DFT results

hexagonal LaPd₂Pt₃ (space group #191) was studied in r2SCAN, where its states at the Fermi level equals 0.74 per eV per atom. Within r2SCAN, monoclinic CSc₃Se₂ (space group #12) is found to have a states at the Fermi level of 0.36 per eV per atom. Y5Zr4Co4 (space group I4/m) was studied in r2SCAN, where its states at the Fermi level equals 0.64 per eV per atom. Within r2SCAN, tetragonal Pd₄SrZn₈ (space group #139) is found to have a states at the Fermi level of 0.39 per eV per atom. Within r2SCAN, HfTiN (space group Pmn21) is found to have a states at the Fermi level of 0.44 per eV per atom. orthorhombic Ba₃Cu₆La₃O₁₄ (space group #42) was studied in r2SCAN, where its states at the Fermi level equals 0.060 per eV per atom. monoclinic Se₄TaV (space group #12) was studied in r²SCAN+rVV10, where its states at the Fermi level equals 0.19 per eV per atom. CeCu2In (space group Fm-3m) was studied in r2SCAN, where its states at the Fermi level equals 0.82 per eV per atom.